* NiLa2Sb2 in P63/mmc, No. 194: r2SCAN+rVV10 net magnetic moment 0.00 μB per formula unit
* PdHfSe2S2 in P-3m1: r2SCAN+rVV10 net magnetic moment 0.00 μB per formula unit
* CdMnSe2 in R3m: DFT-PBE (remark: not the ground state) net magnetic moment 5.0 μB per formula unit
* AlGaSc2Te6 in Cm, No. 8: DFT (r2SCAN) net magnetic moment 0.00 μB per formula unit
* FeF3 (iron(III) fluoride) in Im-3, No. 204: DFT (r2SCAN) net magnetic moment 0.00 μB per formula unit
* RhCeGe in Pnma, No. 62: DFT (r2SCAN) net magnetic moment 0.00 μB per formula unit
* Al32Si16Te15Se in P-4: HSEsol net magnetic moment 0.00 μB per formula unit
* GaIrFe6 in R-3m, No. 166: r2SCAN+rVV10 net magnetic moment 17.32 μB per formula unit